Computed values

According to LDA+SOC, LiMgAs in F-43m (at 5 GPa) has a volume of 17 Å³/atom. At the PBE+D3(BJ) level, TeSe in P3221 (+0.8% biaxial strain in the (0001) plane) shows a lowest optical phonon at the zone centre (negative if imaginary) of 41.25 cm⁻¹.